Calculations on C$_{8}$H$_{12}$N$_{2}$O$_{4}$ (P$\bar{1}$) with r2SCAN+rVV10 yield a formation energy of -0.41 eV/atom.
Calculations on YFe$_{4}$As$_{2}$ (P4$_{2}$/mnm) with MS-PBEl (remark: doubtful: it includes the strain energy of another functional's geometry) yield a formation energy of -0.38 eV/atom.
Calculations on La$_{4}$SnAsTe$_{2}$ (P2/m) with mBEEF (remark: doubtful: it includes the strain energy of another functional's geometry) yield a formation energy of -1.56 eV/atom.
Calculations on NaSrSb (F-43m) with optB88-vdW yield a formation energy of -0.91 eV/atom.